Calculated properties

Crystal & Symmetry & Case & Theory & Remark & Result \\
\hline
LaEu$_{4}$O$_{5}$ & I4/mmm & - & r2SCAN & - & average volume per atom 16.3 A^3/atom \\
Mn$_{3}$Fe(PO$_{4}$)$_{6}$ & R3 & - & r2SCAN+U & - & Mn 3d orbital occupancy per atom 4.7; centroid of the occupied Mn 3d PDOS (E$_{F}$ = 0) -4.28 eV; Fe 3d orbital occupancy per atom 5.6; centroid of the occupied Fe 3d PDOS (E$_{F}$ = 0) -5.86 eV; P 3p orbital occupancy per atom 1.0; centroid of the occupied P 3p PDOS (E$_{F}$ = 0) -5.06 eV \\
Hf$_{2}$NbPt & Fm-3m & - & MACE-MPA-0 (machine-learned potential) & - & bulk modulus B 204 GPa \\
ordered InAs$_{0.25}$Sb$_{0.75}$ & Pmm2 & - & LDA & - & frequency of the lowest Γ-point optical mode (negative values denote imaginary frequencies) 37.54 cm^-1 \\
KNbO$_{3}$/AgNbO$_{3}$ heterostructure, coherently strained to (001)-oriented AgNbO$_{3}$ & - & - & a dielectric-dependent hybrid+SOC & this method failed a lab check: barrier for electrons & barrier height for electrons going from KNbO$_{3}$ to AgNbO$_{3}$ 0.065 eV \\
Cu3BSe4 & I-42m & - & r2SCAN & - & unscreened Drude plasma energy 3.10 eV; minimum principal-axis bare plasma energy ħω_p,min 2.95 eV; first (lowest) plasmon energy 2.05 eV; width of the transparency window above the plasmon 0.42 eV; plasmonic quality factor −ε$_{1}$/ε$_{2}$ at 633 nm 0.81; solar absorptance of an opaque sample 50 % \\
C$_{24}$H$_{26}$Co & P-1 & - & r2SCAN+rVV10 & - & V$_{zz}$ at the Co nucleus 12.4 ×10²¹ V/m²; Co-site field-gradient asymmetry parameter 0.38; unsigned quadrupole coupling constant (QCC) of Co 126 MHz; highest zero-field quadrupole resonance frequency of the Co nuclei 26.5 MHz \\
Tl$_{2}$MnBr$_{3}$Cl & Immm & - & HSE06 & - & theoretical smallest direct band-gap energy E$_{g}$,dir 4.10 eV; bandgap calculated with spin–orbit coupling (SOC) 3.79 eV \\
LiVSi$_{2}$O$_{6}$ clinopyroxene & C2/c & - & r2SCAN+SOC & - & V orbital magnetic moment (spin quantization axis along b) -0.039 μB \\
CaLaMgTaO$_{6}$ & Pc & - & r2SCAN & - & theoretical band gap 4.71 eV \\
cubic perovskite SrSiO$_{3}$ & - & [110] axis strained uniaxially by -1.6% & rigid-ion Morse (force field) & - & E(ε) − E(0) 1.955 meV/atom; axial stress under uniaxial loading (tensile positive) -3.811 GPa \\
TiPd4Au2 & C2/m & - & r2SCAN & - & elastic constant C$_{44}$ 78.7 GPa; elastic constant C$_{55}$ 46.5 GPa; elastic constant C$_{66}$ 75.4 GPa; elastic constant C$_{15}$ -11.5 GPa; elastic constant C$_{25}$ -3.8 GPa; elastic constant C$_{35}$ 13.6 GPa \\
La$_{2}$Ni$_{7}$Al$_{12}$ & P-6 & - & r2SCAN & - & ρλ product along the least favorable axis 56.0 ×10⁻¹⁶ Ω m² \\
Y$_{5}$ZnIn$_{4}$ & P4/mmm & - & r2SCAN & metallic, and in good metals electrons carry most of the heat & bulk-to-shear modulus ratio 2.07; speed of longitudinal sound waves 4.07 km s⁻¹; S-wave velocity V$_{S}$ 2.21 km s⁻¹; average speed of sound 2.46 km s⁻¹; Debye temperature θ$_{D}$ 248 K; κ$_{min}$ 0.54 W m⁻¹ K⁻¹ \\
Ba$_{5}$P$_{2}$O$_{2}$ & Ima2 & hole transport & HSE06+SOC & - & maximum power factor divided by relaxation time at 300 K 10 ×10¹⁰ W/(m K² s); maximum power factor divided by relaxation time at 600 K 15 ×10¹⁰ W/(m K² s); maximum power factor divided by relaxation time at 900 K 18 ×10¹⁰ W/(m K² s) \\
Pd$_{2}$TaGa & P4/mmm & - & r2SCAN & - & plasma energy 6.09 eV; square root of the mean-square Fermi velocity 6.26 ×10⁵ m/s; ρλ 8.81 ×10⁻¹⁶ Ω m²; lowest Drude plasma frequency 5.62 eV; maximum plasma energy ħω_p 6.31 eV; ρλ along the most favorable axis 7.95 ×10⁻¹⁶ Ω m² \\